Compound & Symmetry & Method & Remark & Energy above hull [meV/atom] & States at Fermi level [per eV per atom] & Unenhanced Sommerfeld coefficient [mJ/(mol K²)] & Density [g/cm³] & Formation energy with spin-orbit coupling [eV/atom] \\
\hline
Cu2 Pr1 Sn2 & P4/nmm & DFT (r2SCAN) & 4f levels left out & 0.0 & 0.33 & 3.85 & 7.96 & -0.459 \\